First-principles data

crystal	space group	method	remark	energy of formation [eV/atom]
Cl$_2$FY	C2/c, no. 15	GGA-PBEsol	-	-2.96
DySnF₇	P2₁, monoclinic	r²SCAN	-	-3.53
Ru2CoNi2Al3	R3m	MACE-MPA-0 (machine-learned potential)	-	-0.44
Cu$_3$Nb$_2$O$_8$	P$\bar{1}$, no. 2	r²SCAN	-	-1.88
Cd$_5$Pb$_3$Se$_4$Sn$_2$Te$_6$	C2, no. 5	PET-OMAD-S (machine-learned potential)	-	-0.35
MnRu$_2$	Cm, no. 8	r²SCAN	-	-0.02
CoCu$_2$S$_4$Sn	I$\bar{4}$2m, no. 121	HSE06+D3	D3 may have made this false	-0.56
AsIr$_2$O$_5$	C2/m, no. 12	r2SCAN+rVV10	-	-0.91
Ti4GeN3	P63/mmc	r²SCAN	-	-1.62
orthorhombic AlB$_{14}$Mg	-	r²SCAN	-	-0.10
CuIrSr	Imma, no. 74	r²SCAN	-	-0.19
AgCeCl$_6$	C2/m, no. 12	r2SCAN+rVV10	-	-1.57
Na3Sn2ClF6	R-3c	rev-vdW-DF2	-	-2.49
Ru$_4$ScSi$_3$	R$\bar{3}$m, no. 166	r²SCAN	-	-0.77
Fe$_3$Ir$_4$Si	I4/mmm, no. 139	optB86b-vdW	not the ground state; doubtful: it includes the strain energy of another functional's geometry	-0.14
La$_3$O$_6$Rh	R$\bar{3}$, no. 148	HSE	-	-2.86